DFT results

According to rev-vdW-DF2, 1T-ZrTe$_{2}$ has a unit cell volume (3 atoms) of 89.65 Å³.